Calculated properties

[r²SCAN+rVV10] C20H24N2 [P-1]: energy above the convex hull = 134 meV atom⁻¹, cohesive energy = 4.83 eV per atom, mass per unit volume = 1.21 g/cm³
[r²SCAN+rVV10 with HSE06 band edges] HgCd2SeS2 [Cmc21, orthorhombic], substitutional terbium on the mercury site (TbHg), in the growth that favours it most: formation energy in the +1 charge state with the Fermi level at the valence band maximum = -0.05 eV, formation energy in the 0 charge state with the Fermi level at the valence band maximum = 1.33 eV
[MVS] ZnAlAsSe [R3m, rhombohedral]: CBM effective mass = 0.35 m_0
[r2SCAN] SrPtSn [Pnma, orthorhombic]: K_0 = 77 GPa